Simulation summary

Pnma CaZrO3(010) grown on Fm-3m Pd(100)
functional: r2SCAN+rVV10
remark: this method missed its lab check
film material's bulk k-value (static, out-of-plane): 49.4
bulk electronic dielectric constant of the film material normal to the interface: 4.23

Fd-3m MgAl2O4(100) grown on Fm-3m Al(100)
functional: r2SCAN+rVV10
remark: this method missed its lab check
film material's bulk k-value (static, out-of-plane): 7.88
bulk electronic dielectric constant of the film material normal to the interface: 2.94

R3c LiTaO3(11-20) grown on Fm-3m Ni(100)
functional: r2SCAN+rVV10
remark: this method missed its lab check
film material's bulk k-value (static, out-of-plane): 37.6
bulk electronic dielectric constant of the film material normal to the interface: 4.67